Simulation summary

* lanthanum gallium garnet (Ia3̄d): DD-RSH-CAM with spin-orbit coupling calculated difference between the lowest direct and fundamental band gaps (E_dir − Eg) in DD-RSH-CAM 0.00 eV
* KEr2CuSe4 (Cmcm): r2SCAN (remark: 4f levels left out) E above hull 0.0 meV per atom, crystal density 6.25 g/cm3
* ZnCrSF₅ (P1): r2SCAN+U and HSE06 (remark: signs depend on the cell's orientation) piezoelectric strain constant d31 -3.4 pC/N, piezoelectric strain constant d32 -0.5 pC/N, piezoelectric strain constant d33 -5.2 pC/N, piezoelectric strain constant d34 0.8 pC/N, piezoelectric strain constant d35 12.2 pC/N, piezoelectric strain constant d36 -0.7 pC/N
* monolayer PdS₂ stacked on monolayer PtTeS: r2SCAN+rVV10 binding energy Eb 16.85 meV/Å^2, vertical distance between the layers 3.075 Å, interface dipole (ID) -0.312 eV
* C₂H₈Cl₂CuN₄ (001) (C2/c), H (out of H₃N) termination above a half layer of H, a half layer of C₂H₄, a half layer of H, CN, Cl, H₂N (out of H₃N) and HN, from the bulk band edges: r2SCAN+rVV10 surface ionization potential 5.7 eV
* CaNi₄Sb₂ (P4₂/mnm): r2SCAN electronic DOS in a window of about ±0.4 eV centered on the Fermi energy 0.846 states/eV per atom
* YSc(AsO₄)₂ (I4̄m2), electrons in the conduction band: HSE06 + spin-orbit coupling S at carrier concentration 1e+18 cm⁻³ and T = 600 K -520 μV K⁻¹, S at carrier concentration 1e+19 cm⁻³ and T = 600 K -325 μV K⁻¹, S at carrier concentration 1e+20 cm⁻³ and T = 600 K -161 μV K⁻¹, S at carrier concentration 1e+21 cm⁻³ and T = 600 K -82 μV K⁻¹
* ordered Zr₀.₇₅Ti₀.₂₅O₂ (I4̄2m), hole carriers: r2SCAN + spin-orbit coupling (S²σ/τ)_max at T = 300 K 27 ×10¹⁰ W/(m K² s), (S²σ/τ)_max at T = 600 K 47 ×10¹⁰ W/(m K² s), (S²σ/τ)_max at T = 900 K 50 ×10¹⁰ W/(m K² s)
* Ga₂TeS₂ (I4₁md), point defect V_Ga, defect formation energy minimized over growth conditions: r2SCAN+rVV10 with HSE06 band edges E_form (EF at midgap) 1.58 eV
* CrRu₄Ga₂Al (001) (I4/mmm): r2SCAN specific surface energy 2.4 J m-2
* Nb₃SnS₆ (P6₃22): HSE06 calculated band gap 0.0 eV
* Zn2SnO4 (P4122), Zn vacancy, site 4a at 0 0.22 0: HSE06 ZPL position for electron capture by a center of charge -1 2.09 eV, dFC (electron capture, initial charge state -1) 1.16 eV, avg. phonon energy (e⁻ capture at q = -1) 48 meV, lower limit on the Huang–Rhys factor for electron capture by a center of charge -1 24.3, classical nonradiative multiphonon (NMP) barrier for electron capture in charge state -1 0.18 eV, photoluminescence peak energy for radiative recombination of a conduction-band electron with the defect in charge state -1 0.93 eV
* YOF (0001)/Pt₃Sn (111) interface: r2SCAN+rVV10 (remark: this method failed a lab check: a work of adhesion's change between two substrates) work of separation W_sep 0.46 J m-2, adhesion energy Wad (capped at twice the metal's surface energy) 0.46 J m-2, contact angle 137 °
* Tb₅Au₂Sb (I4/mcm): r2SCAN number of 5p electrons per antimony atom in filled states 3.8, EF-referenced center of mass of the occupied Sb 5p partial DOS -3.02 eV
* monolayer MoTe₂ stacked on monolayer WSi₂N₄: r2SCAN+rVV10 with HSE06 band edges (remark: this method failed a lab check: barrier for holes) valence band offset ΔEv (positive if lower in MoTe₂) -0.666 eV
* SnPbSi2CGe3 (Cm): HSE06 enthalpy of formation 0.4 eV atom⁻¹
* AgCuIn2Te4 (I-4), at 4 GPa: r2SCAN mean atomic volume 30 Å^3/atom
* MgPtO3 (R3c): r2SCAN 1D u_rms(Mg) at 0 K 0.048 Å, 1D u_rms(Pt) at 0 K 0.024 Å, 1D u_rms(O) at 0 K 0.050 Å
* YZrSb (P4/nmm): r2SCAN+rVV10 main component Vzz of the EFG tensor at Sb -0.10 ×10²¹ V/m², η of the EFG at Sb 0.00, Sb quadrupolar coupling magnitude 1.33 MHz, frequency of the uppermost Sb NQR line 0.398 MHz
* ScCu4ZnGa2 (R-3m): r2SCAN ε″ (interband, 3 eV) 15, ε″ (interband, 5 eV) 6.0
* InAl₄S₇ (Pmn2₁): r2SCAN elastic constant C11 49.9 GPa, elastic constant C12 13.1 GPa, elastic constant C13 6.1 GPa, elastic constant C22 47.4 GPa, elastic constant C23 3.7 GPa, elastic constant C33 66.2 GPa
* SrScPt₂In (I4̄m2): r2SCAN DOS at EF with SOC 0.54 per eV per atom
* Hf₂Co₃Fe (R3̄m): PBEsol+DMFT highest long-lived on-site d-electron moment in the paramagnetic (PM) phase 1.070 μB, maximum instantaneous local moment of a d shell 2.014 μB, m*/m_band 1.834
* Pb2MgIrO6 (C2/m): HSE06 mean atomic volume 12 Å^3/atom
* SnRuIrO₆ (P4₂nm): r2SCAN mean Sn Bader volume 9.9 Å3, mean Ru Bader volume 10.9 Å3, mean Ir Bader volume 12.2 Å3, mean O Bader volume 11.2 Å3
* ScFe₆Ga₆ (Immm): PBEsol+DMFT at 600 K with a fixed double counting spectral weight on magnetic ions normalised to the total at the poorer edge of the DMFT energy gap, assigned 0 if there is no gap or a broad band sets it 0.00 %
* Ba2Sr5CaRh (I4mm): r2SCAN main component Vzz of the EFG tensor at Ba -1.19 ×10²¹ V/m², η of the EFG at Ba 0.50, Ba quadrupolar coupling magnitude 6.80 MHz, frequency of the uppermost Ba NQR line 3.54 MHz, main component Vzz of the EFG tensor at Ca -1.77 ×10²¹ V/m², η of the EFG at Ca 0.00
* BiSCl (Pnma), on the lattice of BiSBr: r2SCAN+D4 harmonic mean of the directional hole effective masses 1.004 m_0
* CsZnO (Immm): r2SCAN+rVV10 closest Zn–O contact distance 1.94 Å, closest Cs–O contact distance 3.02 Å
* Al₂SiTe (110) (I4̄2d): r2SCAN+rVV10 surface ionization potential 5.2 eV
* Rh₃Ir₂ (P2₁/m): r2SCAN mean atomic volume 14 Å^3/atom
* KAsF6 (R-3m), S on F's site, in the growth that favours it most: r2SCAN with HSE06 band edges (remark: further charges may be stable) energy of formation for net charge +3 with the electron chemical potential at the VBM -4.75 eV, energy of formation for net charge +2 with the electron chemical potential at the VBM -3.08 eV, energy of formation for net charge 0 with the electron chemical potential at the VBM 2.21 eV, energy of formation for net charge -1 with the electron chemical potential at the VBM 7.98 eV